Compound  Symmetry  Theory  Result
SbB$_3$O$_6$  R3, No. 146  DFT-r2SCAN  cell volume V (hexagonal axes, Z = 3) 362.4 Å³
Zr2PdNiZn2In2  P-4m2  r2SCAN+rVV10  unit cell volume (Z = 1) 135.2 Å³
L12 Pt$_3$Er  -  OFR2  cell volume (Z = 1) 66.24 Å³; volume per atom 16.56 Å³
BaNb2O6  Pbam  DFT-r2SCAN  unit cell volume 250.1 Å³; number of atoms in the cell 18
Mg$_5$LaSb$_9$Se$_9$S$_{11}$  P1, No. 1  DFT-r2SCAN  unit-cell volume (35 atoms) 963.9 Å³
C$_4$H$_6$AuF$_6$N$_2$P  Pa$\bar{3}$, No. 205  r2SCAN+D3(BJ)  volume of the unit cell (80 atoms) 899.9 Å³
Rb$_2$TeBr$_6$  I4/m, No. 87  DFT (LDA)  cell volume (Z = 2) 576.3 Å³
BiLiO$_3$  R$\bar{3}$, No. 148  SevenNet-0 (machine-learned potential)  unit cell volume (hexagonal axes, 30 atoms) 391.8 Å³